| Crystal | Space group | Theory | Result |
|---|---|---|---|
| Zn₄MoO₅ | P4₂/mmc, #131 | r²SCAN+U | volume of the unit cell (20 atoms) 246.6 Å³ |
| Sn2Si3Ge3 | Cm | LDA | conventional cell volume 374.1 Å³; number of formula units Z 2; volume per atom 23.38 Å³ |
| LaIrGe₂Sn | I4mm, #107 | PET-OMat-S (machine-learned potential) | unit cell volume 221.4 Å³; number of formula units Z 2 |
| MgCdSn₈Te₁₀ | P4/m, #83 | r2SCAN | volume of the conventional unit cell 627.4 Å³; number of atoms in the cell 20; volume per atom 31.37 Å³ |
| Hf₆Rh₇As₃Te₄ | R3, #146 | r2SCAN | conventional cell volume (hexagonal axes, 60 atoms) 1229 Å³ |
| Ba₃CaZr₄O₁₂ | P-42m, #111 | LDA | unit cell volume 278.9 Å³; number of atoms in the cell 20; volume per atom 13.94 Å³ |
| C₁₃H₉IN₂O₂ | P-1, #2 | r²SCAN+rVV10 | unit cell volume 595.1 Å³; number of formula units Z 2; volume per atom 11.02 Å³ |
| Lu₂NiO₄ | P-1, #2 | r²SCAN+U | volume of the unit cell (28 atoms) 327.6 Å³ |